CsPbCrCl6 (P312) by r2SCAN+U+rVV10 => largest spin moment within a sphere 2.74 μB
cubic Laves phase ScIr2 by DFT (PBEsol) => lattice constant a 7.323 Å [observed: a = 7.346 Å (C15 Cu2Mg type)]